First-principles data

Mn2BiSb [P4mm] / r²SCAN / shear modulus of elasticity 8 GPa / Young's modulus 20 GPa